First-principles data

Within r²SCAN+rVV10 and r²SCAN, SrLaAgSe2S (Cmcm, no. 63) is found to have an average LO phonon energy of 25 meV.